MgNiAl2 in Cmcm | r2SCAN, quasi-harmonic to first order, at constant pressure, with the electrons' part, if any | heat capacity at constant pressure at 300 K (r2SCAN) 92.4 J/(mol K)
orthorhombic Mg2ZnSeS2 in #36 | r2SCAN, quasi-harmonic to first order, at constant pressure, with the electrons' part, if any | heat capacity at constant pressure at 300 K (r2SCAN) 135.6 J/(mol K)